formula  space group  functional  remark  result
KAg3Al2  Cmcm  r²SCAN  -  crystallographic density Dx 5.17 g/cc; formation energy ΔEcp relative to the most competing phases -28 meV/atom; cohesive energy of the solid 2.89 eV atom⁻¹; N(EF) 0.23 per eV per atom
non-crystalline indium zinc gallium aluminum oxide (Zn/(In+Zn+Ga+Al) = 0.28, Ga/(In+Zn+Ga+Al) = 0.26, Al/(In+Zn+Ga+Al) = 0.18)  -  r2SCAN+rVV10  a learned potential made the glass  mass density ρm 5.47 g/cc